HSE12s run on In₃S₄ in No. 227 finished: unit cell volume = 1335 Å³, number of atoms in the cell = 56
r²SCAN run on Cu₂CoO₅ in No. 15 finished: unit cell volume = 299.2 Å³, number of formula units Z = 4
PET-MAD-S 1.6 (machine-learned potential) run on BiSbV2O8 in P2 finished: unit-cell volume (12 atoms) = 189.0 Å³
LDA run on KIBr₂ in No. 166 finished: volume of the conventional unit cell (hexagonal axes) = 523.0 Å³, number of formula units Z = 3
r²SCAN run on SrPd₂P₂ in No. 139 finished: unit cell volume (10 atoms) = 176.4 Å³, volume per atom = 17.64 Å³
r²SCAN run on LiClF₂ in No. 12 finished: unit cell volume (Z = 2) = 103.8 Å³
MS1 run on BaRu₂C₂ in No. 139 finished: unit cell volume (Z = 2) = 164.1 Å³
PBEsol run on KNaS in Pnma finished: volume of the conventional unit cell (12 atoms) = 293.5 Å³